compound & space group & method & average imaginary part of the interband relative permittivity (800–2500 nm) \\
\hline
Al$_6$HfSc$_2$ & P6/mmm & r2SCAN meta-GGA & 28 \\
CeFeNSi & P4/nmm & r2SCAN meta-GGA & 17 \\
Au2Zn & Immm & r2SCAN meta-GGA & 21 \\
In$_2$Pt$_9$Zn & P4/mmm & r2SCAN meta-GGA & 28 \\
Ti2RuZn & P4/mmm & r2SCAN meta-GGA & 33 \\
Ag$_2$AlAu$_4$ & Cmmm & r2SCAN meta-GGA & 45 \\
Ti4GeAsN2 & P-6m2 & r2SCAN meta-GGA & 39 \\
Au$_6$MgZr & C2/m & r2SCAN meta-GGA & 43 \\
GaHf$_5$Sn$_3$ & P6$_3$/mcm & r2SCAN meta-GGA & 25 \\
Co$_2$SiV & P4/mmm & r2SCAN meta-GGA & 30 \\
Hf2VAl3 & P63/mmc & r2SCAN meta-GGA & 37 \\
YRhIr & Imma & r2SCAN meta-GGA & 61 \\
CoCuLa$_2$ & P4/mmm & r2SCAN meta-GGA & 25 \\
AuBTi & Cmcm & r2SCAN meta-GGA & 24 \\
BiC$_2$SY$_4$ & P-6m2 & r2SCAN meta-GGA & 12 \\
BaPd & P6$_3$/mmc & r2SCAN meta-GGA & 19 \\